DFT results

Within DFT-r2SCAN, RbK2Cl3 (space group Immm) is found to have a unit-cell volume of 393.5 Å³ and a number of formula units Z of 2.
triclinic BiSbCl4 (space group P1) was studied in r2SCAN+rVV10, where its unit-cell volume equals 167.4 Å³, its number of formula units Z equals 1 and its volume per atom equals 27.90 Å³.
Within DFT (LDA), GaSc2N3 (space group P-3m1) is found to have a unit-cell volume of 61.78 Å³ and a number of atoms in the cell of 6.
Within DFT-HSE06, TlLu6Sc5O18 (space group Pc) is found to have a unit-cell volume of 736.8 Å³ and a number of formula units Z of 2.